Computed values

At the r²SCAN+rVV10 level, Ag2BeSnSe4 (space group I-4, No. 82) (remark: without LO-TO splitting) shows a highest optical phonon frequency at Γ of 469 cm-1.
At the PBEsol level, Al3PAs2 (space group I-4m2) (at 1 GPa) (remark: without LO-TO splitting) shows a highest optical phonon frequency at Γ of 428 cm-1.
At the r²SCAN+U level, Mn2(PO4)Cl (space group Pna21) (remark: without LO-TO splitting) shows a highest optical phonon frequency at Γ of 1081 cm-1.
According to HSE06, Pb4Cd2S3Se3 (space group C2/m, No. 12) (remark: without LO-TO splitting) has a highest optical phonon frequency at Γ of 212 cm-1.
At the HSE06 level, CuGePSe (space group R3m, No. 160) (remark: without LO-TO splitting) shows a highest optical phonon frequency at Γ of 390 cm-1.
According to GFN1-xTB (tight binding), SnGe4Si7 (space group P3m1, No. 156) (remark: without LO-TO splitting) has a highest optical phonon frequency at Γ of 449 cm-1.
According to HSE06, Ca2PtAuP2 (space group P-6m2, No. 187) (remark: without LO-TO splitting) has a highest optical phonon frequency at Γ of 295 cm-1.
According to HISS+SOC, RuAu3 (space group Pm-3m, No. 221) (remark: without LO-TO splitting) has a highest optical phonon frequency at Γ of 170 cm-1.
According to PBEsol, Ca2PtP (space group Amm2, No. 38) (remark: without LO-TO splitting) has a highest optical phonon frequency at Γ of 322 cm-1.
According to HSE06, CaZr2Ir2 (space group I4/mmm, No. 139) (+1.5% biaxial strain in the (001) plane) (remark: without LO-TO splitting) has a highest optical phonon frequency at Γ of 237 cm-1.
According to PET-MAD-S 1.6 (machine-learned potential), BaScZn (space group P4/mmm, No. 123) (remark: without LO-TO splitting) has a highest optical phonon frequency at Γ of 188 cm-1.
At the HSE06 level, Fr5CuO2Te (space group P4/mmm, No. 123) (-2% biaxial strain in the (110) plane) (remark: without LO-TO splitting) shows a highest optical phonon frequency at Γ of 611 cm-1.
According to r2SCAN, CaAgMgSi2 (space group I-4m2, No. 119) (remark: without LO-TO splitting) has a highest optical phonon frequency at Γ of 458 cm-1.
At the r²SCAN+rVV10 level, CdZnSe2 (space group Pmn21, No. 31) (remark: without LO-TO splitting) shows a highest optical phonon frequency at Γ of 217 cm-1.
At the r2SCAN level, InAl4N5 (space group R3m, No. 160) (remark: without LO-TO splitting) shows a highest optical phonon frequency at Γ of 867 cm-1.
At the HISS level, GeS2 (space group P3121, No. 152) (+1.5% biaxial strain in the (0001) plane) (remark: without LO-TO splitting) shows a highest optical phonon frequency at Γ of 440 cm-1.